Calculated properties

Formula & Symmetry & Method & Remark & Result \\
\hline
Ge2S3Se & P3m1 & PET-OMAD-S+D3(BJ) (machine-learned potential) & - & unit cell volume 224.8 Å³; number of atoms in the cell 12 \\
Ti$_{3}$Rh$_{3}$Pt$_{3}$CuPd$_{2}$ & No. 2 & PET-OMat-S (machine-learned potential) & - & unit cell volume (12 atoms) 175.5 Å³ \\
Ba$_{8}$Bi$_{15}$VO$_{48}$ & No. 149 & r²SCAN & - & unit cell volume 1244 Å³; number of formula units Z 1 \\
YSc2PtGa3Ge2 & Amm2 & SevenNet-0 (machine-learned potential) & - & unit cell volume 335.6 Å³; number of formula units Z 2 \\
Ca$_{2}$Ni$_{3}$ & No. 166 & r²SCAN & - & unit cell volume (hexagonal axes, Z = 3) 334.8 Å³ \\
Y5Pb3 & P63/mcm & r2SCAN+rVV10 & - & unit cell volume (Z = 2) 464.5 Å³; volume per atom 29.03 Å³ \\
PbGe$_{3}$STe$_{3}$ & No. 8 & r²SCAN & doubtful: it relaxed to a cell whose proportions differ from the given one's by over 8% & unit cell volume (16 atoms) 452.1 Å³; volume per atom 28.26 Å³ \\
TiIrZnGa & No. 216 & MACE-MPA-0 (machine-learned potential) & - & unit cell volume 235.2 Å³; number of formula units Z 4 \\